{"formula": "Sc4Pd4SnPb", "sg": "P4/mnc", "xc": "SOGGA11", "remark": "doubtful: it includes the strain energy of another functional's geometry", "energy relative to the P4/m ordering [meV per atom]": 0.317}